Simulation summary

crystal, symmetry, theory, remark, result
Al7InLu7O24Y, #2, "a learned potential, harmonic, on a structure that the potential relaxed and DFT didn't", -, "ω_upper/ω_lower of the lowest phonon gap (MLIP, 1 if none) 1.01; ZPE (MLIP) 73.6 meV per atom; harmonic lattice entropy at 298 K from ML force field phonons 676 J/(mol K)"
InNbZr2, #123, DFT-r2SCAN, -, energy above the ground-state hull 42 meV per atom; cohesive energy (E_coh) 5.27 eV atom⁻¹; N(EF) 0.87 per eV per atom; γ_band 8.24 mJ/(mol K²); crystallographic density Dx 7.59 g/cm³
Bi4MgRh6, #187, DFT-r2SCAN, -, energy above the ground-state hull 191 meV per atom; cohesive energy (E_coh) 4.01 eV atom⁻¹; N(EF) 0.56 per eV per atom; γ_band 14.6 mJ/(mol K²); crystallographic density Dx 11.56 g/cm³; formation enthalpy with spin-orbit coupling 0.004 eV atom⁻¹
amorphous Hf27.2Y3.7Ti3.1O66, -, r2SCAN+rVV10, a learned potential made the glass, vibrational entropy at 300 K 2.44 k_B per atom; phonon zero-point energy 67.5 meV per atom